HSE06 + SOC run on monoclinic Al2O3 [C2/m], electron transport finished: thermopower S with 1e+18 carriers/cm³ at 300 K = -383 uV/K, thermopower S with 1e+19 carriers/cm³ at 300 K = -194 uV/K, thermopower S with 1e+20 carriers/cm³ at 300 K = -59 uV/K
DFT (r2SCAN) run on trigonal AgF6InZn [P-31c] finished: Vzz at the Ag nucleus = 0.53 ×10²¹ V/m², asymmetry parameter η of the Ag EFG tensor = 0.00, Vzz at the Zn nucleus = 1.41 ×10²¹ V/m², asymmetry parameter η of the Zn EFG tensor = 0.00, Zn quadrupolar coupling constant CQ (absolute value) = 4.15 MHz, highest zero-field quadrupole resonance frequency of the Zn nuclei = 1.24 MHz
the study of adsorption in HSE06+D4 (starting from r²SCAN's structures) run on orthorhombic CoSiW [Pnma], (112) surface plane finished: oxygen adsorption energy E_ads at the HSE06-D4 level = -1.71 eV
r²SCAN with HSE06 band edges run on orthorhombic B4CaS7 [Pmn21], Cl atom occupying a S lattice site, crystallographic site 4b, atomic coordinates (0.12, 0.33, 0.47) finished: zero-phonon transition energy for hole capture by the q = 0 defect = 2.69 eV, E_rel (h⁺ capture at q = 0) = 1.10 eV, average phonon energy for hole capture in charge state 0 = 44 meV, Huang–Rhys factor S (lower bound, hole capture, q = 0) = 24.8, classical nonradiative hole-trapping barrier (defect charge 0 before capture) = 0.58 eV, emission peak energy for radiative hole capture in charge state 0 = 1.59 eV
DFT (r2SCAN) run on V4C3 [Cmmm], (201) surface, ending in V4C3 over V4C3 finished: surface energy γ = 1.82 J/m2
PBE0-1/3 run on monoclinic Ag3AuK4S8Zr2 [C2], +1.6% [001] uniaxial strain, lateral dimensions fixed finished: theoretical minimum vertical band gap = 3.842 eV
r²SCAN+U run on U4PuO10 [R-3m] finished: PDOS(EF) of uranium 6d orbitals per eV per atom of U = 0.007, PDOS(EF) of uranium 5f orbitals per eV per atom of U = 0.29, PDOS(EF) of plutonium 6d orbitals per eV per atom of Pu = 0.015, PDOS(EF) of plutonium 5f orbitals per eV per atom of Pu = 1.17, PDOS(EF) of oxygen 2p orbitals per eV per atom of O = 0.027
r²SCAN+DMFT at 600 K with no U on the anions run on tetragonal O4PtV [I41md] finished: DMFT absorption onset (α = 5 μm⁻¹) in the insulating state = 1.1 eV, solar-weighted absorptance of the 200-nm-thick insulator film from dynamical mean-field theory = 88 %, DMFT absorption coefficient at 633 nm = 28.1 per μm, DMFT reflectance at 633 nm = 33 %
DFT (PBEsol) run on Hf3ZrO8 [P-4m2], -3% biaxial strain in the (110) plane, other dimensions held finished: static dielectric constant = 29.4
hybrid DFT (HSE06) run on Si→B substitution at the TiN(001)/Si(001) junction interface, 1.35 x 10^14 cm^-2 (remark: an idealized interface; the same calculation in r2SCAN failed its lab check) finished: energy of segregation from the silicon interior to the interface = -0.71 eV
PET-OMAD-S (machine-learned potential) run on orthorhombic Ir2Ti [Cmmm], (010) surface plane, 17.7-Å-thick slab finished: surface energy γ = 2.91 J/m2
r²SCAN+rVV10 with HSE06 band edges run on C2/c ZrMo2O8(11-1) on C2/c Nb2O5(111) finished: valence band offset (film relative to the substrate) = 0.0746 eV, conduction band offset (film relative to the substrate) = 0.298 eV
hybrid DFT (HSE06) run on tetragonal As3B2In4Sb3 [P-4m2] finished: theoretical band gap = 0.00 eV
DFT (r2SCAN) run on ScPt3Ga3 [R-3] finished: elastic stiffness constant C15 = -3.9 GPa
r²SCAN+rVV10 run on trigonal Nb3Se6SnTe2 [P3m1], under 4.5 GPa finished: lattice constant a = 3.529 angstrom, cell length c = 24.71 angstrom, crystal density = 7.021 g/cm3, average nearest-neighbour interatomic distance = 2.650 angstrom, mean bond length between the Nb site and its 6 nearest neighbours = 2.626 angstrom
DFT (r2SCAN) run on La6O5N [C2/m] finished: PDOS(EF) of lanthanum 5d orbitals per eV per atom of La = 0.60, PDOS(EF) of lanthanum 4f orbitals per eV per atom of La = 0.16, PDOS(EF) of oxygen 2p orbitals per eV per atom of O = 0.046, PDOS(EF) of nitrogen 2p orbitals per eV per atom of N = 0.067
r²SCAN+rVV10 run on amorphous Zn39In37Hf24 oxide (remark: a learned potential made the glass) finished: mass per unit volume = 7.182 g/cm3, E = 112.215 GPa, avg. CN of cations = 5.222, mean bond length = 2.089 angstrom, formation energy E_f = -2.251 eV atom⁻¹
DFT (r2SCAN) run on cubic Gd3NSn [Pm-3m] finished: crystal density = 8.79 g/cm3, cohesive energy (E_coh) = 5.16 eV atom⁻¹, DOS at EF = 0.435 per eV per atom
RPA@r²SCAN run on monoclinic AlAsB3P3 [Cm] finished: heat of formation = -0.23 eV atom⁻¹
DFT (r2SCAN) run on rhombohedral IrNi2Pd [R-3m] finished: ρλ along the worst axis = 13.0 ×10⁻¹⁶ Ω m²
r²SCAN shifted to the HSE06 gap run on rhombohedral Y6CmO12 [R-3] finished: refractive index perpendicular to the c axis at 589 nm = 2.51, real part of the refractive index for E ∥ c at 589 nm = 2.45
r²SCAN + SOC run on hexagonal Al3FeIn2Y3 [P-62m] finished: yttrium orbital moment m_orb for S ∥ c = -0.001 μ_B, iron orbital moment m_orb for S ∥ c = 0.059 μ_B
r²SCAN+rVV10 run on RuS2(100)/SnO(001) junction finished: ideal work of separation (W_sep) = 1.36 J/m2, shortest interatomic distance across the interface = 2.65 angstrom, interfacial dipole = 1.14 eV
DFT (PBEsol) run on hexagonal In2PdY6 [P-62m] finished: volume per atom = 26.8 A^3/atom